HISS predicts that Ni2ZnSn4 [C2/m] has a cell volume V (14 atoms) of 267.0 Å³.